First-principles data

| Crystal | Symmetry | Theory | Remark | Result |
|---|---|---|---|---|
| cubic As₇In₈Sb | F4̄3m | r²SCAN+rVV10 | - | energy above hull 12 meV/atom; cohesive energy 3.17 eV/atom; states at Fermi level 0.002 per eV per atom; unenhanced Sommerfeld coefficient 0.06 mJ/(mol K²); density 5.62 g/cm³; formation energy with spin-orbit coupling -0.330 eV/atom |
| tetragonal Ge₂MnPd₇ | I4/mmm | DFT (r2SCAN) | - | energy above hull 15 meV/atom; cohesive energy 4.43 eV/atom; states at Fermi level 0.33 per eV per atom; unenhanced Sommerfeld coefficient 7.7 mJ/(mol K²); density 9.94 g/cm³ |
| Si₀.₇₄₄N₀.₂₅₆:H glass (10 at.% H, mass density 2.348 g cm⁻³) | - | r²SCAN+rVV10 | a learned potential made the glass | vibrational entropy at 300 K 1.82 k_B per atom; zero-point energy 93.6 meV/atom |
| tetragonal Rh₄SiTiZn₂ | P4/mmm | DFT (r2SCAN) | - | energy above hull 0.0 meV/atom; cohesive energy 5.06 eV/atom; states at Fermi level 0.23 per eV per atom; unenhanced Sommerfeld coefficient 4.40 mJ/(mol K²); density 9.66 g/cm³ |